DFT results

| Formula | Space group | Method | Result |
|---|---|---|---|
| Na4Br3I | Pm-3m, No. 221 | vdW-DF-cx | unit cell volume (8 atoms) 231.2 Å³ |
| zinc-blende SnGe | - | r²SCAN | unit cell volume 229.2 Å³; number of formula units Z 4 |
| Cu2HgTiS4 | I-42m | PBEsol | unit cell volume 314.4 Å³; number of formula units Z 2 |
| Ni3Ga | I4/mmm, No. 139 | r²SCAN | unit cell volume (8 atoms) 88.45 Å³; volume per atom 11.06 Å³ |